DFT results

formula & space group & method & cell volume [Å³] & number of formula units Z & volume per atom [Å³] \\
\hline
InCuH$_{2}$O$_{2}$ & C2, no. 5 & LDA & 130.0 & 2 & 10.83 \\